r2SCAN+rVV10 run on C5H8F4N2O (C2/c) finished: theoretical least direct gap = 4.86 eV
HSE06 hybrid DFT run on AgZnPO4 (I-4) finished: theoretical least direct gap = 4.31 eV, theoretical band gap with spin-orbit coupling = 3.72 eV
HSE06 hybrid DFT run on Co2Si(P2O7)2 (C2/c) finished: theoretical least direct gap = 4.92 eV
HSE06 hybrid DFT run on Cs4US5 (I4) finished: theoretical least direct gap = 2.31 eV, theoretical band gap with spin-orbit coupling = 1.83 eV, theoretical least direct gap with spin-orbit coupling = 1.91 eV